Computed values

At the mBEEF level, Sr2PdPtAs2 (#7) shows a DOS within ~0.4 eV of E_F of 0.417 states/eV per atom and an E_mix (ref. SrPtAs and SrPdAs, both I41md) of -2.737 meV atom⁻¹. At the r2SCAN level, Al8Sb2Te9 (#4) shows a density ρ of 4.41 g/cc, an energy relative to competing phases of 34 meV atom⁻¹ and a cohesive energy per atom of 3.32 eV/atom. According to r2SCAN+rVV10, NaInPu2Cl8 (#10) has a Pu spin moment magnitude (with SOC) of 4.52 μ_B. At the r2SCAN level, YZnIn (#186) shows an absorptive part of the interband relative permittivity at 0.5 eV of 3.4, an absorptive part of the interband relative permittivity at 0.75 eV of 2.9, an absorptive part of the interband relative permittivity at 1 eV of 31, an absorptive part of the interband relative permittivity at 1.25 eV of 26, an absorptive part of the interband relative permittivity at 1.5 eV of 51 and an absorptive part of the interband relative permittivity at 2 eV of 20. According to r2SCAN, Ga2AsSb(110) with a WRh3 overlayer has a γ_int of 0.31 J m-2. According to r2SCAN, MgIn2Ga6 (#191) has a mean atoms-in-molecules (AIM) basin volume for Mg of 9.5 Å³, a mean atoms-in-molecules (AIM) basin volume for In of 24.5 Å³ and a mean atoms-in-molecules (AIM) basin volume for Ga of 22.4 Å³. According to r2SCAN, RbFe2S3 (#63) has a bulk modulus of 19 GPa. According to r2SCAN+rVV10, MnSbO (#129) has a D(E_F) of 0.26 per eV per atom.